crystal & space group & theory & result \\
\hline
C4 Er2 Mn1 & P-1 & DFT-r2SCAN & elastic tensor component C11 266 GPa; elastic tensor component C12 53.6 GPa; elastic tensor component C13 53.8 GPa; elastic tensor component C22 216 GPa; elastic tensor component C23 142 GPa; elastic tensor component C33 242 GPa \\
ordered CaHf₀.₅Ti₀.₅As₂ & P2/m & DFT-r2SCAN & elastic tensor component C44 63.9 GPa; elastic tensor component C55 63.3 GPa; elastic tensor component C66 51.7 GPa; elastic tensor component C15 -20.9 GPa; elastic tensor component C25 21.0 GPa; elastic tensor component C35 0.1 GPa \\